Calculated properties

Crystal; Space group; Case; Functional; Result
cubic MoNbW2; F-43m; (110)-oriented surface, film 6.7 angstroms in thickness; DFT-r2SCAN; density of states within about 0.2 eV of the Fermi level 0.977 states/eV per atom
monoclinic BNi2; C2/m; -; DFT-PBEsol; "density of states within about 0.2 eV of the Fermi level 0.465 states/eV per atom; shear modulus (Hill average) 100.4 GPa; Young's modulus (Hill average) 267.1 GPa; Drude plasma energy (mean over directions) 4.564 eV; resistivity times mean free path, ρλ (mean over directions) 9.649 10⁻¹⁶ Ω m²; Poisson's ratio (Hill average) 0.330"